Sc₂PS (R3̄m, no. 166) was studied in DFT (r2SCAN), where its phonon-limited resistivity at 300 K along the best direction in r2SCAN equals 14.19 μΩ cm, its ratio of the highest to the lowest resistivity by direction in r2SCAN equals 1.20, its phonon-limited resistivity at 77 K by Ziman's formula in r2SCAN equals 1.35 μΩ cm, its rise of the phonon-limited resistivity with temperature at 300 K in r2SCAN equals 0.398 % per K, its Drude lifetime of the electrons at 300 K in r2SCAN equals 12.7 fs and its plasma energy in r2SCAN equals 5.06 eV. Within DFT (r2SCAN), Ni₂CuAl (I4/mmm, no. 139) is found to have a phonon-limited resistivity at 300 K along the best direction in r2SCAN of 2.69 μΩ cm, a ratio of the highest to the lowest resistivity by direction in r2SCAN of 2.15, a phonon-limited resistivity at 77 K by Ziman's formula in r2SCAN of 0.57 μΩ cm, a rise of the phonon-limited resistivity with temperature at 300 K in r2SCAN of 0.373 % per K, a Drude lifetime of the electrons at 300 K in r2SCAN of 30.9 fs and a plasma energy in r2SCAN of 6.15 eV.